At the DFT (r2SCAN) level, monoclinic Zr2V3Si4 (P2_1/c) shows an E_above_hull of 0.0 meV/atom, a cohesive energy of 5.73 eV atom⁻¹, a density of states at the Fermi level of 0.47 per eV per atom, a γ_band of 9.99 mJ/(mol K²) and a volumetric mass density of 5.55 g cm⁻³. At the PBEsol+DMFT level, tetragonal IrNi12Ga3 (P4/mmm) shows an electronic heat capacity coefficient of 71.14 mJ/(mol K²).